Computed values

## orthorhombic La$_{2}$YTi [Pmmm], on the lattice of La2YSc
PBEsol+DMFT results
electronic heat capacity coefficient γ: 19.200 mJ/(mol K²)

## monoclinic SrV$_{2}$O$_{6}$ [C2/c]
r²SCAN results
isochoric heat capacity (50 K): 41.4 J/(mol K)
isochoric heat capacity (100 K): 84.6 J/(mol K)
isochoric heat capacity (200 K): 136.8 J/(mol K)
isochoric heat capacity (298 K): 165.6 J/(mol K)
isochoric heat capacity (600 K): 202.5 J/(mol K)
isochoric heat capacity (1000 K): 216.0 J/(mol K)

## TiV2N [P4/nmm]
r2SCAN, harmonic results
ratio of the lowest phonon gap's upper edge to its lower (1 if there is no gap) by r2SCAN: 1.44
zero-point energy by r2SCAN: 58.6 meV per atom
vibrational entropy at 298 K by r2SCAN: 80.0 J/(mol K)

## hexagonal Sc$_{3}$RhNi$_{2}$Sn$_{3}$ [P$\bar{6}$2m]
PBEsol+DMFT results
electronic heat capacity coefficient γ: 9.216 mJ/(mol K²)

## Ca2RhAuN [P4/mmm]
PBEsol+DMFT results
electronic heat capacity coefficient γ: 4.440 mJ/(mol K²)

## rhombohedral BiMgRh$_{2}$O$_{6}$ [R3]
r²SCAN results
energy above hull: 91 meV/atom
cohesive energy: 4.55 eV/atom
states at Fermi level: 0.43 per eV per atom
unenhanced Sommerfeld coefficient: 10.1 mJ/(mol K²)
density: 7.78 g/cm³
formation energy with spin-orbit coupling: -1.312 eV/atom

## Zr2(PO4)3 [R-3c]
r²SCAN results
energy above hull: 61 meV/atom
cohesive energy: 6.07 eV/atom
states at Fermi level: 0.48 per eV per atom
unenhanced Sommerfeld coefficient: 19.4 mJ/(mol K²)
density: 2.92 g/cm³

## tetragonal NbFeRu$_{2}$ [P4/mmm]
r²SCAN results
energy above hull: 31 meV/atom
cohesive energy: 6.12 eV/atom
states at Fermi level: 0.37 per eV per atom
unenhanced Sommerfeld coefficient: 3.48 mJ/(mol K²)
density: 9.98 g/cm³

## tetragonal Ni$_{4}$Rh$_{5}$ [I4/mmm]
r²SCAN results
energy above hull: 39 meV/atom
cohesive energy: 5.05 eV/atom
states at Fermi level: 0.96 per eV per atom
unenhanced Sommerfeld coefficient: 20.43 mJ/(mol K²)
density: 10.96 g/cm³

## hexagonal ScRuP [P$\bar{6}$2m]
r2SCAN, harmonic results
ratio of the lowest phonon gap's upper edge to its lower (1 if there is no gap) by r2SCAN: 1
zero-point energy by r2SCAN: 44.1 meV per atom
vibrational entropy at 298 K by r2SCAN: 77.1 J/(mol K)

## tetragonal Sc$_{3}$Zn$_{2}$Ga [P4/mmm]
r²SCAN results
energy above hull: 13 meV/atom
cohesive energy: 3.47 eV/atom
states at Fermi level: 0.73 per eV per atom
unenhanced Sommerfeld coefficient: 10.32 mJ/(mol K²)
density: 5.02 g/cm³

## orthorhombic TaTi [Pmmm], 1 + 1 superlattice
PBEsol+DMFT results
electronic heat capacity coefficient γ: 7.900 mJ/(mol K²)